BaAu2Te2S6 (P-1)
functional: r2SCAN + SOC
spin-orbit-induced spin splitting in the valence band: 0.00 meV
valence-band spin-splitting strength α_v: 0.00 eV Å
magnitude of the conduction-band spin splitting: 0.00 meV
conduction-band spin-splitting constant α: 0.00 eV Å

CaBe(PO4)F (P2_1/c)
functional: r2SCAN + SOC
spin-orbit-induced spin splitting in the valence band: 0.00 meV
valence-band spin-splitting strength α_v: 0.00 eV Å
magnitude of the conduction-band spin splitting: 0.00 meV
conduction-band spin-splitting constant α: 0.00 eV Å